tetragonal NpFr₄F₁₀ (I4/m, #87) by DFT-r2SCAN => unit cell volume (Z = 2) 745.2 Å³
K2MgHfSe4 (P2/c) by r2SCAN+rVV10 => unit cell volume 410.1 Å³, number of formula units Z 2
Sr2ZrTiO6 (C2/m) by DFT-PBEsol => unit cell volume 254.5 Å³, number of formula units Z 2
trigonal CrMo₂Hf₃N₆ (P3m1, #156) by DFT-PBEsol (remark: not the ground state) => unit cell volume (Z = 1) 126.5 Å³